Calculated properties

* CdCl2-type cobalt(II) chloride: r2SCAN+U (remark: the magnetic order is undecided) magnetic moment 0.00 μB per formula unit
* LiRhZn2 (Fm-3m): DFT (r2SCAN) net magnetic moment 0.00 μB per formula unit
* GdBiV<sub>5</sub>O<sub>14</sub>(PO<sub>4</sub>) (P1): DFT (r2SCAN) (remark: the magnetic order is undecided) net moment 7.00 μB/formula unit
* PdSn<sub>2</sub> (Fm-3m): DFT (r2SCAN) magnetic moment per formula unit 0.00 μB
* PuPd<sub>2</sub>Si<sub>2</sub> (I4/mmm): DFT (r2SCAN) (remark: not the ground state) total spin moment 5.10 μB per formula unit
* TiCrAl<sub>6</sub> (P4/mmm): DFT (r2SCAN) magnetic moment 0.00 μB/formula unit
* Pa<sub>2</sub>As<sub>3</sub> (P4/nmm): DFT (r2SCAN) total spin moment 0.00 μB per formula unit
* Ca3MgSe4 (Pm-3m): r2SCAN+rVV10 magnetic moment 0.00 μB/formula unit
* SrYSi<sub>2</sub> (Amm2): DFT (r2SCAN) total spin moment per formula unit 0.00 μB
* La<sub>4</sub>TlCoO<sub>8</sub> (Cmmm): PBE+U (remark: another spin order may be lower) net moment 2.27 μB per formula unit
* GdGa<sub>2</sub> (P6/mmm): r2SCAN+SOC (remark: other calculations of this phase find no net moment) total spin moment per formula unit 7.26 μB
* Eu<sub>2</sub>HgO<sub>4</sub> (C2/m): DFT (r2SCAN) magnetic moment per formula unit 12.00 μB
* CoPt<sub>2</sub> (Cmcm): DFT-LDA net moment 2.38 μB/formula unit
* LiCu<sub>3</sub>Ru<sub>2</sub>O<sub>6</sub> (C2/m): DFT (r2SCAN) net magnetic moment per formula unit 0.00 μB
* Ca<sub>2</sub>WO<sub>5</sub> (P2<sub>1</sub>/c): hybrid DFT (HSE06) magnetic moment 0.00 μB/formula unit
* Ba<sub>2</sub>LuO<sub>3</sub>Br (P4/nmm): DFT (r2SCAN) magnetic moment 0.00 μB per formula unit
* cesium nickel trifluoride (Pm-3m): DFT (PBEsol) total magnetic moment per formula unit 0.00 μB
* FeNi<sub>2</sub>Ge (Fm-3m): DFT (PBEsol) (remark: other calculations of this phase find no net moment) magnetic moment 3.16 μB per formula unit
* silicon diselenide (I-42d): r2SCAN+rVV10 magnetic moment 0.00 μB/formula unit
* Nb<sub>8</sub>MoC<sub>9</sub> (I4/mmm): DFT (r2SCAN) net moment per formula unit 0.00 μB
* Zn2Mn3O8 (C2/m): DFT (r2SCAN) net magnetic moment 0.00 μB per formula unit
* platinum(IV) oxide (Fd-3m): DFT (r2SCAN) total spin moment per formula unit 0.00 μB
* SrLu<sub>2</sub>O(BO<sub>3</sub>)<sub>2</sub> (Amm2): DFT (r2SCAN) magnetic moment 0.00 μB per formula unit
* K3MoAsF5 (C2/m): r2SCAN+U magnetic moment 0.00 μB/formula unit